Computed values

With r²SCAN, we obtain for VSnS4 (I-4) a unit cell volume (12 atoms) of 316.5 Å³.
Calculations on LiGaSi (P6<sub>3</sub>/mmc) with HSE06 yield a unit cell volume (Z = 2) of 112.5 Å³.
With r²SCAN, we obtain for NaHgBiF<sub>6</sub> (P3) a unit cell volume of 117.2 Å³, a number of atoms in the cell of 9 and a volume per atom of 13.03 Å³.
With r²SCAN, we obtain for TiFeSi (P-62m) a unit cell volume (9 atoms) of 118.6 Å³ and a volume per atom of 13.18 Å³.
Calculations on ordered InTe<sub>0.5</sub>Se<sub>0.5</sub> (R3m) with PBE+D3(BJ) yield a unit cell volume (hexagonal axes, 12 atoms) of 382.8 Å³.
Calculations on BaSrTi2O6 (P4/mmm) with MACE-MPA-0+D3(BJ) (machine-learned potential) yield a unit cell volume (10 atoms) of 124.4 Å³ and a volume per atom of 12.44 Å³.
Calculations on PbSi<sub>4</sub>O<sub>9</sub> (C2) with MACE-MPA-0 (machine-learned potential) yield a unit cell volume of 321.1 Å³ and a number of atoms in the cell of 28.
Calculations on elpasolite Cs<sub>2</sub>AgSbCl<sub>6</sub> with PET-OMat-S (machine-learned potential) yield a unit cell volume of 1274 Å³, a number of formula units Z of 4 and a volume per atom of 31.85 Å³.
Calculations on Sr<sub>2</sub>In<sub>2</sub>O<sub>5</sub> (I-42m) with MACE-MPA-0 (machine-learned potential) yield a unit cell volume (18 atoms) of 301.6 Å³.
With HSE06+D3, we obtain for LuOBr (P4/nmm) a unit cell volume (Z = 2) of 112.8 Å³.
With HSE06, we obtain for Pd<sub>8</sub>Al (I4/mmm) a unit cell volume (Z = 2) of 264.7 Å³.
Calculations on Mg<sub>2</sub>Cd<sub>3</sub>SSe<sub>4</sub> (Cm) with WC yield a unit cell volume of 534.0 Å³ and a number of formula units Z of 2.
With HISS, we obtain for CaAuRuSi<sub>2</sub> (I-4m2) a unit cell volume (Z = 2) of 170.0 Å³ and a volume per atom of 17.00 Å³.
With PET-MAD-S 1.6 (machine-learned potential), we obtain for Ni<sub>3</sub>Sn (P6<sub>3</sub>/mmc) a unit cell volume (Z = 2) of 100.2 Å³.
With SevenNet-l3i5 (machine-learned potential), we obtain for Li<sub>2</sub>BaSiO<sub>4</sub> (I-42m) a unit cell volume (Z = 2) of 205.1 Å³.
Calculations on tetragonal CrRuO4 (I4_1md) with r2SCAN+U yield a unit cell volume of 245.3 Å³ and a number of atoms in the cell of 24.
With r²SCAN, we obtain for ErSi (Pnma) a unit cell volume of 166.5 Å³ and a number of formula units Z of 4.
With r²SCAN, we obtain for Gd<sub>4</sub>As<sub>3</sub>Te (Pm-3m) a unit cell volume (Z = 1) of 212.8 Å³.
With r²SCAN, we obtain for RhPt<sub>2</sub>Al<sub>2</sub> (C2/m) a unit cell volume (Z = 2) of 150.3 Å³.
Calculations on Ti4AuGaC2 (P-6m2) with PBEsol yield a unit cell volume of 107.3 Å³ and a number of atoms in the cell of 8.
Calculations on MgIr<sub>2</sub>In (Fm-3m) with TM yield a unit cell volume (Z = 4) of 249.4 Å³.
Calculations on Hf<sub>4</sub>ZrBN<sub>4</sub> (I4/m) with vdW-DF2 yield a unit cell volume (Z = 2) of 258.7 Å³.
Calculations on Ti<sub>5</sub>Si (Cmmm) with PBEsol (remark: doubtful: it relaxed to a cell whose proportions differ from the given one's by over 8%) yield a unit cell volume (Z = 2) of 187.0 Å³.
Calculations on Sc<sub>7</sub>GaN<sub>7</sub> (P3m1) with r²SCAN yield a unit cell volume (15 atoms) of 177.9 Å³ and a volume per atom of 11.86 Å³.